crystal & space group & functional & result \\
\hline
K$_{4}$Tl$_{3}$Cl$_{8}$ & #12 & r2SCAN+rVV10 & unit cell volume (30 atoms) 929.7 Å³; volume per atom 30.99 Å³ \\
SrH$_{2}$CdO$_{2}$Cl$_{2}$ & #156 & mBEEF & unit cell volume 138.9 Å³; number of atoms in the cell 8 \\
HgBaBi & P-6m2 & rSCAN & unit cell volume (3 atoms) 111.3 Å³ \\
SrCaGe2 & Amm2 & optB88-vdW & unit cell volume (8 atoms) 221.7 Å³ \\
Al2CS & I-42d & r2SCANh & unit cell volume 242.4 Å³; number of formula units Z 4 \\
LaGa$_{3}$ & #59 & SOGGA & unit cell volume 164.3 Å³; number of atoms in the cell 8 \\
InGaNpCl$_{6}$ & #102 & r2SCAN+U & unit cell volume (Z = 2) 621.5 Å³ \\
Ge$_{2}$MoSe$_{2}$F$_{4}$ & #187 & rev-vdW-DF2 & unit cell volume 165.0 Å³; number of atoms in the cell 9; volume per atom 18.33 Å³ \\
BaAu$_{2}$Si$_{2}$ & #139 & PBEsol & unit cell volume (Z = 2) 206.0 Å³ \\
Cu$_{6}$AlSn & #25 & PBEsol & unit cell volume (Z = 1) 103.4 Å³ \\
α-lithium nitride & - & AM05 & unit cell volume (4 atoms) 44.18 Å³ \\
Gd$_{2}$FeIn$_{8}$ & #123 & PBE+U & unit cell volume (11 atoms) 264.8 Å³; volume per atom 24.07 Å³ \\
Th$_{2}$FeSnN$_{2}$As$_{2}$ & #115 & r²SCAN & unit cell volume (Z = 1) 157.3 Å³ \\
LiTaO$_{2}$ & #194 & r²SCAN & unit cell volume (Z = 2) 75.97 Å³ \\
In4Sb3P & P-43m & PBEsol & unit cell volume 257.2 Å³; number of atoms in the cell 8 \\
WPt$_{2}$Cu & #47 & PET-MAD-S 1.6 (machine-learned potential) & unit cell volume (Z = 1) 58.09 Å³ \\